- (C₄H₆O₄)(CH₄N₂S)₂ [P-1, no. 2]: r²SCAN+rVV10 unit-cell volume (Z = 1) 296.7 Å³, volume per atom 9.890 Å³
- AlCdSbSe [R3m, no. 160]: r2SCAN meta-GGA volume of the unit cell (hexagonal axes) 348.0 Å³, number of atoms in the cell 12, volume per atom 29.00 Å³
- WMoTi₆C₂N₂ [C2, no. 5]: r2SCAN meta-GGA cell volume V 306.4 Å³, number of formula units Z 2
- LiS [Fmmm, no. 69]: DFT (PBEsol) unit cell volume 326.9 Å³, number of atoms in the cell 16
- Ta5Mo4Co [P4/mmm]: r2SCAN meta-GGA cell volume V 161.6 Å³, number of atoms in the cell 10
- Zr2TaNbGe2 [P-4m2]: HISS+SOC unit cell volume (6 atoms) 110.3 Å³
- NiCaN [P4₂/mmc, no. 131]: r²SCAN+rVV10 volume of the conventional unit cell 86.64 Å³, number of formula units Z 2, volume per atom 14.44 Å³
- AgZrF6 [P-1]: r2SCAN meta-GGA unit cell volume 123.8 Å³, number of formula units Z 1
- In₄CuPd [I422, no. 97]: DFT (PBEsol) volume of the unit cell (Z = 2) 234.7 Å³, volume per atom 19.56 Å³
- AlIn₂Sb₃ [I-4m2, no. 119]: r²SCAN+rVV10 volume of the conventional unit cell (Z = 2) 392.3 Å³, volume per atom 32.69 Å³
- Al₂GaInP₄ [P-42m, no. 111]: r2SCAN meta-GGA volume of the unit cell 172.9 Å³, number of formula units Z 1, volume per atom 21.62 Å³
- SiSe₂ [Pa-3, no. 205]: PET-OMAD-S (machine-learned potential) conventional cell volume 229.5 Å³, number of formula units Z 4
- SnCuCa [P6₃/mmc, no. 194]: r2SCAN meta-GGA unit cell volume (6 atoms) 135.3 Å³
- CdGeO3 ilmenite [R-3]: AM05 volume of the conventional unit cell (hexagonal axes, 30 atoms) 348.2 Å³
- K5RbAu4BrCl [Imm2]: mBEEF unit cell volume 785.7 Å³, number of formula units Z 2
- Zn₁₆Sc₂Si [R3m, no. 160]: r2SCAN meta-GGA unit cell volume (hexagonal axes) 853.3 Å³, number of atoms in the cell 57
- SnNiPtSc [F-43m, no. 216]: PET-OMat-S (machine-learned potential) cell volume V (Z = 4) 268.7 Å³
- Ge₃Si₈C [P3m1, no. 156]: GFN1-xTB (tight binding) conventional cell volume (Z = 1) 248.2 Å³
- MgIr4Zn2Ga [P4/mmm]: r2SCAN meta-GGA volume of the unit cell 110.7 Å³, number of formula units Z 1
- Ni₂TiB₂ [I4/mmm, no. 139]: rMS-RPBEl unit cell volume (10 atoms) 94.54 Å³, volume per atom 9.454 Å³
- scheelite-type CrYO₄: SevenNet-0 (machine-learned potential) unit-cell volume (24 atoms) 291.9 Å³
- SrB₆ [Pm-3m, no. 221]: PBE+D3(BJ) unit cell volume (7 atoms) 72.04 Å³
- Cd3In2S6 [Cm]: r²SCAN+rVV10 unit-cell volume (Z = 2) 563.0 Å³
- NbHfN₂ [P4/mmm, no. 123]: DFT (PBEsol) unit cell volume 43.62 Å³, number of atoms in the cell 4, volume per atom 10.91 Å³
- CsZnF3 [Pm-3m]: PBE0 unit cell volume (Z = 1) 76.20 Å³, volume per atom 15.24 Å³
- CdHgC4N4S4 [I-4]: r2SCAN meta-GGA unit cell volume 573.2 Å³, number of atoms in the cell 28, volume per atom 20.47 Å³
- Ba₂Zn₂SiGa [P-6m2, no. 187]: PBEsol+D3 unit cell volume (Z = 1) 156.7 Å³, volume per atom 26.12 Å³
- PtCa₂Sr [Pnma, no. 62]: r2SCAN meta-GGA conventional cell volume 518.6 Å³, number of formula units Z 4, volume per atom 32.41 Å³
- Zn₃MgSSe₃ [Cm, no. 8]: DFT (PBEsol) unit-cell volume 358.5 Å³, number of formula units Z 2, volume per atom 22.40 Å³
- Nb₂₄InLa₇O₇₂ [Cm, no. 8]: r2SCAN meta-GGA unit cell volume 2895 Å³, number of formula units Z 2
- Ni₂Cu₃SbO₆ [C2/m, no. 12]: r²SCAN+U volume of the unit cell (Z = 2) 279.8 Å³
- Th4O4SeS3 [I4mm]: DFT (PBEsol) unit cell volume (24 atoms) 423.2 Å³, volume per atom 17.63 Å³